Simulation summary

formula, symmetry, method, "resistivity × MFP, worst axis [×10⁻¹⁶ Ω m²]"
FeTi8Si2, "Immm, #71", r²SCAN, 42.2